Computed values

We ran r2SCAN on CsGa3 (space group I-4m2, No. 119) (at 600 kelvin) and found that its frequency at 50% cumulative lattice thermal conductivity is 33 1/cm and its frequency at 90% cumulative lattice thermal conductivity is 79 1/cm.